DFT results

FeCoB2 [Pmc21]
functional: r2SCAN
formation energy: -0.23 eV/atom

K2Se5 [P212121]
functional: r²SCAN+rVV10
formation energy: -0.69 eV/atom

Sb2Se3S [Cm]
functional: MS1
remark: doubtful: it includes the strain energy of another functional's geometry
formation energy: -0.17 eV/atom

NiSc4N3 [P4mm]
functional: r2SCAN
formation energy: -1.70 eV/atom

NbPd12Al3 [P4/mmm]
functional: r2SCAN
formation energy: -0.59 eV/atom

Ba2SiSe4 [P21/m]
functional: r²SCAN+rVV10
formation energy: -1.72 eV/atom

Sc2CuGa2 [C2/m]
functional: r2SCAN
formation energy: -0.60 eV/atom

Ti3MoGa2 [Cmmm]
functional: r2SCAN
formation energy: -0.49 eV/atom

FeCo4Ge [C2/m]
functional: r2SCAN
formation energy: -0.05 eV/atom

Tl2Pb2O3 [P21/c]
functional: r2SCAN
formation energy: -0.94 eV/atom

La2Pd6P3 [P-62m]
functional: r2SCAN
formation energy: -1.00 eV/atom

SbAsTe3 [C2/m]
functional: r²SCAN+rVV10
formation energy: -0.05 eV/atom